Q: What does r2SCAN give for V2RhPt (P4/mmm)?
A: The states at Fermi level with spin-orbit coupling is 0.77 per eV per atom and the cohesive energy with spin-orbit coupling is 5.46 eV/atom.

Q: What does r2SCAN give for Zn6Au3Ru (P2_1/m, No. 11)?
A: The states at Fermi level with spin-orbit coupling is 0.31 per eV per atom.

Task: estimate the r²SCAN+U result for SnCr2TlO8 (C2/m, No. 12).
Answer: states at Fermi level with spin-orbit coupling 0.23 per eV per atom

Task: estimate the r2SCAN result for Pt3TaLa2Si4 (P-4m2, No. 115).
Answer: states at Fermi level with spin-orbit coupling 0.34 per eV per atom and cohesive energy with spin-orbit coupling 5.97 eV/atom

Task: estimate the r2SCAN result for ZnPtPdHf (I-4m2, No. 119).
Answer: states at Fermi level with spin-orbit coupling 0.22 per eV per atom

Q: What does r²SCAN+rVV10 give for AuBa3P (P2_1/m, No. 11)?
A: The states at Fermi level with spin-orbit coupling is 0.58 per eV per atom.

Q: What does r²SCAN+rVV10 give for Ba3SnAs3 (Pnma)?
A: The states at Fermi level with spin-orbit coupling is 0.07 per eV per atom.

Q: What does r2SCAN give for Au2F (P4/nmm, No. 129)?
A: The states at Fermi level with spin-orbit coupling is 0.14 per eV per atom.

Task: estimate the r²SCAN+rVV10 result for La4BiTe7 (P-4m2).
Answer: states at Fermi level with spin-orbit coupling 0.19 per eV per atom

Task: estimate the r2SCAN result for AuAg2IrBa8 (P2/m, No. 10).
Answer: states at Fermi level with spin-orbit coupling 0.67 per eV per atom

Task: estimate the r2SCAN result for NiCoZrHf (Amm2, No. 38).
Answer: states at Fermi level with spin-orbit coupling 0.70 per eV per atom and cohesive energy with spin-orbit coupling 5.57 eV/atom

Q: What does r2SCAN give for Al2Ta3C (P4_132, No. 213)?
A: The states at Fermi level with spin-orbit coupling is 0.30 per eV per atom and the cohesive energy with spin-orbit coupling is 6.76 eV/atom.